Simulation summary

At the r²SCAN+rVV10 level, monoclinic Y5Te8 in C2/m, #12 shows an energy above the convex hull of 82 meV/atom, a cohesive energy per atom of 4.75 eV/atom, an electronic DOS g(EF) of 0.41 per eV per atom, a γ_bare of 12.5 mJ/(mol K²), a crystallographic density Dx of 5.26 g cm⁻³ and an energy of formation including the spin-orbit interaction of -1.542 eV/atom.
According to DFT (r2SCAN), Sr2LaCu2GaO7 in Ima2 has a phonon entropy at 50 K of 22 J/(mol K), a phonon entropy at 100 K of 83 J/(mol K), a phonon entropy at 200 K of 209 J/(mol K), a phonon entropy at 298 K of 309 J/(mol K), a phonon entropy at 600 K of 515 J/(mol K) and a phonon entropy at 1000 K of 675 J/(mol K).
According to r²SCAN, harmonic, cubic molybdenum(VI) oxide (MoO3) in I23, #197 has a r2SCAN ratio of the top to the bottom of the first phonon gap (1 if gapless) of 1.07, a zero-point energy (r2SCAN) of 76.2 meV/atom and a r2SCAN phonon entropy Sph(298 K) of 72.8 J/(mol K). Experiment gives MoO3 (molybdite, Pnma) a standard entropy of 18.58 cal/(mol K) (298 K).
At the PBEsol+DMFT level, Sc2Co2Si in Immm shows an electronic heat capacity coefficient of 13.155 mJ/(mol K²).
According to PBEsol+DMFT, Cr3Si in Fm-3m (-0.8% uniaxial strain along [001]) has an electronic heat capacity coefficient of 16.376 mJ/(mol K²).
At the DFT (r2SCAN) level, orthorhombic La2Cu3Al5 in Ibam, #72 shows an energy above the convex hull of 20 meV/atom, a cohesive energy per atom of 4.21 eV/atom, an electronic DOS g(EF) of 0.44 per eV per atom, a γ_bare of 10.5 mJ/(mol K²) and a crystallographic density Dx of 5.22 g cm⁻³.
At the DFT (r2SCAN) level, orthorhombic W13Mo3 in Amm2, #38 shows an energy above the convex hull of 3 meV/atom, a cohesive energy per atom of 7.53 eV/atom, an electronic DOS g(EF) of 0.38 per eV per atom, a γ_bare of 14.4 mJ/(mol K²), a crystallographic density Dx of 17.52 g cm⁻³ and an energy of formation including the spin-orbit interaction of 0.003 eV/atom.
According to PET-OMAD-S (machine-learned potential), CaYS2 in P4/mmm has a softest optical mode frequency at q = 0 (negative if unstable) of 110.3 cm^-1, an average linear thermal expansion coefficient at 300 K of 11.71 ppm/K, a linear thermal expansion coefficient perpendicular to the c axis at 300 K of 11.64 ppm/K, a linear expansion coefficient α∥c at 300 K of 11.87 ppm/K, a Grüneisen parameter at 300 K of 1.522 and a heat capacity Cp at 300 K of 93.00 J/(mol K).
According to DFT (r2SCAN), monoclinic Ca2CuRhO6 in P21/c, #14 has an energy above the convex hull of 65 meV/atom, a cohesive energy per atom of 4.81 eV/atom, an electronic DOS g(EF) of 0.19 per eV per atom, a γ_bare of 4.4 mJ/(mol K²) and a crystallographic density Dx of 5.12 g cm⁻³.
At the DFT (r2SCAN) level, rhombohedral Bi6SeO12 in R-3, #148 shows a phonon entropy at 50 K of 65 J/(mol K), a phonon entropy at 100 K of 171 J/(mol K), a phonon entropy at 200 K of 361 J/(mol K), a phonon entropy at 298 K of 507 J/(mol K), a phonon entropy at 600 K of 806 J/(mol K) and a phonon entropy at 1000 K of 1041 J/(mol K).
At the PBEsol+DMFT level, WPt2Co in Cmcm (at 2 GPa) shows an electronic heat capacity coefficient of 15.952 mJ/(mol K²).
At the DFT (r2SCAN) level, orthorhombic Ca4AuSn8 in Pmm2, #25 shows an energy above the convex hull of 117 meV/atom, a cohesive energy per atom of 3.36 eV/atom, an electronic DOS g(EF) of 0.45 per eV per atom, a γ_bare of 13.8 mJ/(mol K²), a crystallographic density Dx of 6.04 g cm⁻³ and an energy of formation including the spin-orbit interaction of -0.451 eV/atom.
According to DFT (r2SCAN), ScTaAl4 in F-43m has an energy above the convex hull of 44 meV/atom, a cohesive energy per atom of 4.79 eV/atom, an electronic DOS g(EF) of 0.10 per eV per atom, a γ_bare of 1.44 mJ/(mol K²), a crystallographic density Dx of 5.58 g cm⁻³ and an energy of formation including the spin-orbit interaction of -0.398 eV/atom.
At the r²SCAN+DMFT at 600 K with a fixed double counting level, V2Cr2C3 in Cmcm (double counting: fixed, bands: r2scan, kelvin: 600) shows a magnetic-ion character at the poorer band edge in DMFT, set to 0 if gapless or if a wide band determines the gap of 0.00 % and an electronic heat capacity coefficient by DMFT of 13.09 mJ/(mol K²).
At the DFT (r2SCAN) level, monoclinic La2Pd2In3 in C2/m, #12 shows an energy above the convex hull of 54 meV/atom, a cohesive energy per atom of 4.09 eV/atom, an electronic DOS g(EF) of 0.63 per eV per atom, a γ_bare of 10.50 mJ/(mol K²) and a crystallographic density Dx of 8.22 g cm⁻³.
At the PBEsol+DMFT level, LaFe2Si in R-3m shows an electronic heat capacity coefficient of 75.56 mJ/(mol K²).
According to DFT (r2SCAN), tetragonal La2Fe2GeSi in P4mm, #99 has an energy above the convex hull of 143 meV/atom, a cohesive energy per atom of 4.77 eV/atom, an electronic DOS g(EF) of 0.69 per eV per atom, a γ_bare of 9.72 mJ/(mol K²) and a crystallographic density Dx of 6.43 g cm⁻³.
At the PBEsol+DMFT level, ZrMoSe3Te in P3m1 shows an electronic heat capacity coefficient of 4.914 mJ/(mol K²).
According to PBEsol+DMFT, tetragonal Ti6O2N in P42/mnm, #136 has an electronic heat capacity coefficient of 15.354 mJ/(mol K²).
At the DFT (r2SCAN) level, orthorhombic LaNi2GaN in Cmcm, #63 shows an energy above the convex hull of 113 meV/atom, a cohesive energy per atom of 4.87 eV/atom, an electronic DOS g(EF) of 0.53 per eV per atom, a γ_bare of 6.25 mJ/(mol K²) and a crystallographic density Dx of 7.66 g cm⁻³.
At the DFT (r2SCAN) level, PrCo3P2 in Pmmn shows an energy above the convex hull of 47 meV/atom, an electronic DOS g(EF) of 0.49 per eV per atom, a γ_bare of 6.96 mJ/(mol K²), a crystallographic density Dx of 7.58 g cm⁻³ and a total mag. moment w/o 4f contribution of 1.3 μB per formula unit.
At the r²SCAN, quasi-harmonic to first order, at constant pressure, with the electrons' part, if any level, hexagonal manganese selenide (MnSe) in P63/mmc, #194 shows a CP (r²SCAN, T = 300 K) of 49.4 J/(mol K). In experiments on MnSe (Fm-3m), the heat capacity is 51 J/(mol K) (298 K).
According to PBEsol+DMFT, V2TaWGe8 in P-1 has an electronic heat capacity coefficient of 10.63 mJ/(mol K²).
At the DFT (r2SCAN) level, tetragonal Ba2PdAg3In4 in P-4m2, #115 shows an energy above the convex hull of 42 meV/atom, a cohesive energy per atom of 3.07 eV/atom, an electronic DOS g(EF) of 0.57 per eV per atom, a γ_bare of 13.5 mJ/(mol K²) and a crystallographic density Dx of 7.28 g cm⁻³.
At the r²SCAN+U level, monoclinic SrMo2O2(P2O7)2 in P21/c, #14 shows a phonon entropy at 50 K of 28 J/(mol K), a phonon entropy at 100 K of 101 J/(mol K), a phonon entropy at 200 K of 253 J/(mol K), a phonon entropy at 298 K of 386 J/(mol K), a phonon entropy at 600 K of 692 J/(mol K) and a phonon entropy at 1000 K of 957 J/(mol K).
According to DFT (r2SCAN), monoclinic Rh3Cu in C2/m, #12 has an energy above the convex hull of 36 meV/atom, a cohesive energy per atom of 5.02 eV/atom, an electronic DOS g(EF) of 0.92 per eV per atom, a γ_bare of 8.64 mJ/(mol K²) and a crystallographic density Dx of 11.64 g cm⁻³.
At the DFT (r2SCAN) level, monoclinic MgAu4Al in C2/m, #12 shows an energy above the convex hull of 7 meV/atom, a cohesive energy per atom of 3.57 eV/atom, an electronic DOS g(EF) of 0.27 per eV per atom, a γ_bare of 3.78 mJ/(mol K²), a crystallographic density Dx of 13.72 g cm⁻³ and an energy of formation including the spin-orbit interaction of -0.419 eV/atom.
At the r²SCAN+rVV10 level, monoclinic Pd3RhTe8 in C2/m, #12 shows an energy above the convex hull of 1 meV/atom, a cohesive energy per atom of 3.65 eV/atom, an electronic DOS g(EF) of 0.33 per eV per atom, a γ_bare of 9.2 mJ/(mol K²), a crystallographic density Dx of 8.18 g cm⁻³ and an energy of formation including the spin-orbit interaction of -0.378 eV/atom.
At the PBEsol+DMFT level, orthorhombic VPtGa in Cmcm, #63 (-4.5% uniaxial strain along [010], other dimensions held) shows an electronic heat capacity coefficient of 13.353 mJ/(mol K²).
At the DFT (r2SCAN) level, orthorhombic Mg5In3 in Cmmm, #65 shows an energy above the convex hull of 5 meV/atom, a cohesive energy per atom of 2.09 eV/atom, an electronic DOS g(EF) of 0.37 per eV per atom, a γ_bare of 7.04 mJ/(mol K²) and a crystallographic density Dx of 4.30 g cm⁻³.
According to DFT (r2SCAN), hexagonal Eu5Zr3S12 in P-62m, #189 has an energy above the convex hull of 0.0 meV/atom, a cohesive energy per atom of 5.30 eV/atom, an electronic DOS g(EF) of 0.94 per eV per atom, a γ_bare of 44.2 mJ/(mol K²) and a crystallographic density Dx of 5.06 g cm⁻³.
According to PBEsol+DMFT, CoNi2Ga in P4/mmm (on the lattice of PtNi2Ga) has an electronic heat capacity coefficient of 76.16 mJ/(mol K²).